Simulation summary

Task: estimate the mBEEF result for L12 Pt<sub>3</sub>Sn.
Answer: volume of the unit cell 62.83 Å³ and number of formula units Z 1

Q: What does GGA-PBEsol give for FeSnPb (Ima2)?
A: The unit-cell volume is 235.9 Å³, the number of atoms in the cell is 12 and the volume per atom is 19.66 Å³.

Task: estimate the HSEsol result for NaBeSb (P-6m2).
Answer: volume of the unit cell 69.81 Å³, number of atoms in the cell 3 and volume per atom 23.27 Å³

Q: What does PET-OMat-S (machine-learned potential) give for Nb2MoO6 (P42/mnm) (remark: doubtful: it relaxed to a cell whose proportions differ from the given one's by over 8%)?
A: The volume of the unit cell (Z = 2) is 224.6 Å³.

Task: estimate the r²SCAN result for ZnAlSiN3 (P21).
Answer: unit-cell volume (12 atoms) 124.2 Å³

Q: What does GGA-PBE give for ReFe<sub>2</sub>Si<sub>7</sub> (Cmcm, no. 63)?
A: The conventional cell volume is 535.2 Å³, the number of atoms in the cell is 40 and the volume per atom is 13.38 Å³.

Task: estimate the MS-PBEl result for ZnAl<sub>2</sub>O<sub>4</sub> (P-42m, no. 111).
Answer: cell volume V 83.87 Å³, number of atoms in the cell 7 and volume per atom 11.98 Å³

Q: What does r²SCAN give for BaPtZn (Pnma, no. 62)?
A: The unit cell volume is 306.2 Å³ and the number of atoms in the cell is 12.

Task: estimate the r²SCAN result for Ca<sub>8</sub>Y (I4/mmm, no. 139).
Answer: unit cell volume (Z = 2) 752.6 Å³

Task: estimate the PET-MAD-S 1.6 (machine-learned potential) result for FrYO<sub>2</sub> (P6<sub>3</sub>/mmc, no. 194).
Answer: volume of the conventional unit cell (8 atoms) 157.0 Å³

Q: What does HSE give for CdZn<sub>26</sub>O<sub>27</sub> (F-43m, no. 216)?
A: The unit-cell volume is 2607 Å³ and the number of formula units Z is 4.

Q: What does r²SCAN give for Sr<sub>8</sub>RuIr<sub>3</sub> (Pm-3m, no. 221)?
A: The unit cell volume (Z = 1) is 376.5 Å³.

Q: What does r²SCAN give for ullmannite-type PdSbS?
A: The unit-cell volume (Z = 4) is 243.5 Å³.

Q: What does r²SCAN give for Li<sub>3</sub>Sb (P4/mmm, no. 123)?
A: The volume of the unit cell (Z = 1) is 74.42 Å³.

Task: estimate the r²SCAN result for Cs<sub>8</sub>Zr<sub>3</sub>Ti<sub>11</sub>GeTaAsO<sub>35</sub> (P1, no. 1).
Answer: unit-cell volume (60 atoms) 1076 Å³

Q: What does LDA give for Zn<sub>2</sub>SeS (Cm, no. 8)?
A: The volume of the unit cell is 323.6 Å³ and the number of formula units Z is 4.

Task: estimate the r2SCAN+rVV10 result for BaLaSb<sub>2</sub>S<sub>6</sub> (P2<sub>1</sub>/c, no. 14).
Answer: unit cell volume 1023 Å³ and number of atoms in the cell 40

Task: estimate the rVV10 result for Ga2Te2ClBr (Cm).
Answer: conventional cell volume 385.7 Å³ and number of formula units Z 2

Task: estimate the GFN1-xTB (tight binding) result for SnSi<sub>11</sub> (Cm, no. 8).
Answer: unit-cell volume 543.3 Å³ and number of atoms in the cell 24

Task: estimate the GGA-PBE result for LiIn<sub>2</sub>AlS<sub>5</sub> (P2<sub>1</sub>, no. 4).
Answer: volume of the unit cell (18 atoms) 438.3 Å³ and volume per atom 24.35 Å³

Task: estimate the r²SCAN result for Mg<sub>3</sub>La<sub>2</sub>YAg<sub>3</sub> (Amm2, no. 38).
Answer: unit cell volume (18 atoms) 455.6 Å³

Task: estimate the SevenNet-l3i5 (machine-learned potential) result for RhNiAl (Fmmm, no. 69).
Answer: volume of the unit cell 371.9 Å³ and number of formula units Z 8

Task: estimate the r2SCAN+U+rVV10 result for RbPbVBr<sub>6</sub> (C2, no. 5).
Answer: cell volume (Z = 2) 649.8 Å³

Q: What does PET-MAD-S 1.6 (machine-learned potential) give for rock-salt SrSe (Fm-3m, no. 225)?
A: The cell volume is 246.5 Å³ and the number of formula units Z is 4.

Task: estimate the vdW-DF2 result for Ta<sub>4</sub>AuIn<sub>3</sub> (P4/mmm, no. 123).
Answer: volume of the unit cell (8 atoms) 165.1 Å³

Task: estimate the r2SCAN+SOC result for Mg<sub>2</sub>LaZn<sub>2</sub> (I4/mmm, no. 139).
Answer: unit cell volume 229.6 Å³ and number of formula units Z 2

Task: estimate the PET-OMAD-S (machine-learned potential) result for Ta<sub>2</sub>HfW<sub>2</sub>C<sub>5</sub> (C2/m, no. 12).
Answer: cell volume 217.5 Å³, number of formula units Z 2 and volume per atom 10.87 Å³

Q: What does HSE give for Ir<sub>2</sub>PbGe (P-6m2, no. 187)?
A: The unit cell volume is 73.50 Å³ and the number of atoms in the cell is 4.

Q: What does r²SCAN give for ZrTiV2O8 (P1)?
A: The conventional cell volume is 126.6 Å³, the number of atoms in the cell is 12 and the volume per atom is 10.55 Å³.

Task: estimate the GGA-PBEsol result for Mn2NCl (P-4m2).
Answer: conventional cell volume 56.81 Å³ and number of atoms in the cell 4

Task: estimate the GGA-PBEsol result for rock-salt LaSb (Fm-3m).
Answer: conventional cell volume 268.4 Å³ and number of formula units Z 4

Q: What does GGA-PBEsol give for MgNiO<sub>3</sub> (Pnma, no. 62)?
A: The unit cell volume (20 atoms) is 175.9 Å³ and the volume per atom is 8.794 Å³.